First-principles data

According to MACE-MPA-0 (machine-learned potential), Mg2HgIn2Si (space group Pm) has a conventional cell volume of 275.7 Å³, a number of formula units Z of 2 and a volume per atom of 22.98 Å³.

At the DFT (LDA) level, monoclinic InScAl2S6 (space group Cm) shows a cell volume V (20 atoms) of 396.5 Å³ and a volume per atom of 19.82 Å³.

According to DFT-r2SCAN, hexagonal LaZrSbO6 (space group P6_322) has a unit cell volume (18 atoms) of 262.8 Å³.

According to HSEsol, orthorhombic Dy2S3 (space group Pnma) has a unit cell volume (Z = 4) of 414.4 Å³.

At the DFT-PBEsol level, monoclinic In3GaP2Sb2 (space group C2) shows a volume of the conventional unit cell (16 atoms) of 448.9 Å³ and a volume per atom of 28.06 Å³.

At the DFT-PBEsol level, orthorhombic HfTiSi2 (space group Pmn2_1) shows a unit-cell volume (8 atoms) of 124.8 Å³.

At the MACE-MPA-0 (machine-learned potential) level, tetragonal Li5PSe (space group P4/mmm) shows a volume of the unit cell (7 atoms) of 108.1 Å³ and a volume per atom of 15.44 Å³.

At the DFT-r2SCAN level, monoclinic Ca3CSe (space group Cm) shows a unit cell volume (150 atoms) of 4044 Å³ and a volume per atom of 26.96 Å³.

At the DFT-HSE06 level, triclinic Ta2NbB4 (space group P1) shows a unit cell volume (14 atoms) of 144.0 Å³.

According to r2SCAN+SOC, MgZrF6 (space group P4/mmm) has a unit cell volume of 133.4 Å³ and a number of atoms in the cell of 8.

At the r2SCAN+rVV10 level, CuGeAsSe (space group R3m) shows a unit-cell volume (hexagonal axes) of 257.6 Å³, a number of formula units Z of 3 and a volume per atom of 21.47 Å³.

At the PET-MAD-S 1.6 (machine-learned potential) level, Hf2CSi (space group Pmmn) shows a unit cell volume of 124.6 Å³, a number of formula units Z of 2 and a volume per atom of 15.58 Å³.

At the PET-OMat-S (machine-learned potential) level, tetragonal Zr2MoGe2 (space group P4/mbm) shows a volume of the conventional unit cell of 180.3 Å³ and a number of formula units Z of 2.

At the DFT (LDA) level, tetragonal TaPd (space group P4/nmm) shows a volume of the unit cell (4 atoms) of 62.74 Å³ and a volume per atom of 15.68 Å³.

At the DFT-r2SCAN level, cubic Cr3Al (space group Fm-3m) shows a conventional cell volume (16 atoms) of 216.3 Å³ and a volume per atom of 13.52 Å³.

According to GFN1-xTB (tight binding), zincblende AlAs (space group F-43m) has a unit cell volume (Z = 4) of 173.7 Å³ and a volume per atom of 21.71 Å³.

At the DFT-r2SCAN level, MgAu5As (space group P4/mmm) shows a unit cell volume (7 atoms) of 130.0 Å³.

At the DFT-r2SCAN level, tetragonal Mn2FeCoAl8 (space group I4/mmm) (remark: doubtful) shows a unit-cell volume of 318.8 Å³ and a number of formula units Z of 2.

According to DFT-r2SCAN, rhombohedral AlBP2 (space group R3m) has a unit cell volume (hexagonal axes, Z = 6) of 382.5 Å³ and a volume per atom of 15.94 Å³.

At the OFR2 level, trigonal HgPbSe (space group P3m1) shows a unit cell volume of 87.41 Å³, a number of atoms in the cell of 3 and a volume per atom of 29.14 Å³.

At the AM05 level, orthorhombic Al3PSb2 (space group Imm2) shows a volume of the unit cell of 313.4 Å³, a number of atoms in the cell of 12 and a volume per atom of 26.12 Å³.

At the DFT-r2SCAN level, tetragonal NaLiThTeO6 (space group P4_2/m) shows a unit cell volume of 258.6 Å³, a number of formula units Z of 2 and a volume per atom of 12.93 Å³.

At the SevenNet-0 (machine-learned potential) level, monoclinic PtGeNiSi3 (space group Pm) shows a unit cell volume of 188.4 Å³ and a number of formula units Z of 2.

According to MACE-MPA-0 (machine-learned potential), B2 TiPt (space group Pm-3m) has a volume of the conventional unit cell (Z = 1) of 32.26 Å³ and a volume per atom of 16.13 Å³.

According to r2SCAN+rVV10, monoclinic Rb2HfSe3 (space group C2/c) has a conventional cell volume (Z = 4) of 804.5 Å³.

At the DFT-r2SCAN level, BaPd3Ti4O12 (space group I23) shows a unit cell volume of 439.6 Å³ and a number of atoms in the cell of 40.

According to DFT-HSE06, V4ZnInN2 (space group P-6m2) has a volume of the unit cell (Z = 1) of 96.81 Å³.

At the PET-MAD-S 1.6 (machine-learned potential) level, LiBi (space group P63/mmc) shows a unit-cell volume of 92.38 Å³ and a number of formula units Z of 2.

According to r2SCAN+rVV10, orthorhombic Sr7Bi3N2 (space group Cmmm) has a cell volume (Z = 2) of 709.0 Å³.

At the DFT-PBEsol level, tetragonal IrRh2Ga3 (space group P4/mmm) shows a cell volume (Z = 1) of 81.21 Å³.

At the DFT-r2SCAN level, rhombohedral PbZn4SeTe4 (space group R3m) shows a unit-cell volume (hexagonal axes, 30 atoms) of 907.4 Å³ and a volume per atom of 30.25 Å³.

At the DFT-r2SCAN level, ThSiO (space group Cmcm) shows a volume of the unit cell (Z = 4) of 216.7 Å³.